DFT results

When Gd3O4Br (space group Cmcm) is calculated with r²SCAN, the Néel temperature is 6.1 K, the magnetic transition temperature from mean-field theory (MFT) is 14 K and the Weiss temperature θ<sub>W</sub> is -25 K.
When Ge<sub>7</sub>Si<sub>9</sub> (space group Pm) is calculated with r²SCAN, the elastic stiffness C46 is 0.0 GPa.
When FeGeOS (space group P2<sub>1</sub>2<sub>1</sub>2<sub>1</sub>) is calculated with GGA-PBEsol, the lattice parameter a is 4.331 Å, the b-axis length is 7.177 Å, the c lattice constant is 7.432 Å, the density ρ is 5.076 g/cm³, the mean nearest-neighbor separation is 1.994 Å and the minimum interatomic distance is 1.875 Å.
When the V<sub>Nb</sub> defect in NbSe<sub>2</sub>Cl<sub>2</sub> (space group P-1) is calculated with r²SCAN+rVV10 with HSE06 band edges (remark: further charges may be stable), the N<sub>unpaired</sub> (q = -1) is 0.00 and the N<sub>unpaired</sub> (q = -2) is 1.